Crystal	Space group	System	Theory	Remark	Result
monolayer antimonene on VTe2	-	-	r2SCAN+rVV10	-	unrelaxed work of adhesion 0.234 J/m^2; interlayer distance 3.71 angstrom; contact work function 4.83 eV; sheet-induced vacuum level shift -0.144 eV
bismuth titanium oxide (Bi₂TiO₅)	Cmc2₁	-	DFT (r2SCAN)	-	formation energy from the elements -2.07 eV atom⁻¹
(NH₄)₂NbOF₅	C2/c	-	r2SCAN+rVV10	-	magnitude of e²qQ/h at the O site 2.21 MHz; highest ν_NQR(O) 0.645 MHz
tin vanadium tungsten oxide (SnV₂WO₈)	Cmmm	-	r2SCAN+U shifted to the HSE06 gap	-	refractive index along the a axis at 589 nm 3.06; real part of the refractive index for E ∥ b at 589 nm 2.41; refractive index along the c axis at 589 nm 2.75
amorphous Zr72Ni22Mo6	-	-	DFT (r2SCAN)	a learned potential made the glass	density d 7.06 g cm⁻³
Na2SrVCl6	R3	-	r2SCAN+U+rVV10	-	shortest V–Cl distance 2.52 angstrom; shortest Na–Cl distance 2.69 angstrom; shortest Sr–Cl distance 2.83 angstrom
palladium gallium selenide (Pd₆GaSe₂)	I4mm	-	DFT (r2SCAN)	-	average imaginary part of the interband relative permittivity (800–2500 nm) 42
Pt7Au2	P-3m1	no spin	r2SCAN+rVV10	-	formation energy from the elements 0.02 eV atom⁻¹
Pt7Sb	Fm-3m	-	PBEsol + spin-orbit coupling	-	critical temperature T_c (Coulomb pseudopotential μ* = 0.10) 0.84 K; critical temperature T_c (Coulomb pseudopotential μ* = 0.16) 0.20 K
Sr4CoSbO8	Cmmm	no spin	DFT (r2SCAN)	-	volume per atom 13.5 Å³ per atom
Nb-W compound Nb₃W₁₃	Amm2	-	DFT (r2SCAN)	-	volume per atom 16.2 Å³ per atom
cesium zinc plutonium telluride (CsZnPuTe₃)	Cmcm	-	r2SCAN+rVV10	-	saturation magnetisation μ_0M_s 0.26 T
BiIn₂Se₄I	Pnma	at 300 kelvin	r2SCAN+rVV10	-	lattice thermal conductivity (k_L) 0.67 W/m·K; isotopically pure lattice thermal conductivity 0.67 W/m·K; polycrystalline lattice thermal conductivity (100 nm grain size) 0.57 W/m·K; phonon thermal diffusivity 0.49 mm²/s; volumetric heat capacity at constant volume 1.36 MJ/(m³ K); C_v-weighted anharmonic phonon linewidth as % of frequency 4.3
SrCrSi₄O₁₀	P4/ncc	at 300 kelvin	r2SCAN+U	-	100 × F_cubic/F_harmonic at classical thermal displacements 14
RbTaTe3	P63/mmc	-	r2SCAN+rVV10	-	formation energy from the elements -0.68 eV atom⁻¹
cesium rubidium lead bromide (CsRb₂PbBr₅)	Immm	-	r2SCAN+rVV10 shifted to the HSE06 gap	-	n(0) 1.80; electronic dielectric constant 3.25; refractive index at a wavelength of 589 nm 1.87; long-wavelength refractive-index anisotropy 0.093; double refraction for 589 nm light 0.142; V-number 14
P-6m2 MoP(10-10) on P42/mnm ZnF2(110)	-	-	r2SCAN+rVV10	-	shortest nearest-neighbor distance across the interface 1.88 angstrom; interface dipole barrier -0.22 eV
CaLaAu	P-62m	-	DFT (r2SCAN)	-	bulk resistivity times mean free path along the axis where the product is largest 27.6 ×10⁻¹⁶ Ω m²; transport spin polarisation -1 %
9R-BaRuO₃	R3̄m	-	AM05	the same as without the splitting, since it is a metal in AM05	maximum Gamma-point phonon wavenumber with the LO-TO correction 657 cm⁻¹
ordered Ga₀.₅Al₁.₅PBi	R3m	-1.5% equibiaxial strain in (0001)	DFT (r2SCAN)	without LO-TO splitting	highest optical phonon frequency at Γ 427 cm⁻¹
Zn(N₃)₂	C2	-	DFT (r2SCAN)	-	maximum polar-mode LO frequency ω_LO 2291 cm⁻¹
hexagonal Nb₅N₆(0001)/orthorhombic ScGe₂(010) interface	-	-	r2SCAN+rVV10	-	work of separation 2.55 J/m^2; shortest nearest-neighbor distance across the interface 2.73 angstrom; Φ(film) − Φ(substrate) -1.66 eV
ZnInS₂Cl	P4̄	-	hybrid DFT (HSE06)	-	calculated VBM–CBM gap 2.77 eV
Zr-Fe-Cu compound ZrFe₄Cu	F4̄3m	-	DFT (r2SCAN)	-	L* value 81; CIELAB a* -2; b* 7; C* value in CIELAB color space 7
Hf-Zr-In compound HfZr₄In	P2/m	-	hybrid DFT (HSE06)	-	calculated VBM–CBM gap 0.00 eV
cubic perovskite RbCdF₃	-	(1 1 0) face, a half layer of F termination above RbCdF, from the bulk band edges	hybrid DFT (HSE06)	-	E_vac − E_CBM 3.22 eV
monoclinic HfO₂	-	S substitutional on O adjacent to a Ta substitutional on Hf	DFT (r2SCAN)	a level of S_O–Ta_Hf may be missing	transition level (3+/+) above E_v 0.95 eV; donor level (+/0) above E_v 3.63 eV; acceptor level (0/-) above E_v 4.08 eV
gamma-MoC	P6̄m2	Zr substitutional on Mo, 1 in every 18 substituted	DFT-LDA	doubtful: it includes the strain energy of another functional's geometry	ΔE_sub 0.85 eV
magnesium iron tantalum oxide (Mg₂FeTaO₆)	R3	-	hybrid DFT (HSE06)	-	calculated VBM–CBM gap 4.01 eV
Sr-Co-Zn compound SrCoZn₃	Pm3̄m	at p = 15 GPa	DFT-LDA	-	density of states within about 0.2 eV of the Fermi energy 0.408 states/eV per atom
ZnSn(As₁₋ₓPₓ)₂ (x = 0.896)	I4̄2d	substitutionally disordered alloy	r2SCAN+rVV10	-	energy of mixing 1.5 meV atom⁻¹; regular-solution interaction parameter 0.033 eV per shared site; ρ_calc 4.68 g cm⁻³; departure of the cell volume from Vegard's law (positive if larger) 0.0 %
Cu2ZnSiTeS3	Cm	-	DFT (r2SCAN)	-	powder SHG coefficient 20.4 pm/V; d_max for E(2ω) ∥ E(ω) 43.7 pm/V; Miller's ratio 0.068 pm/V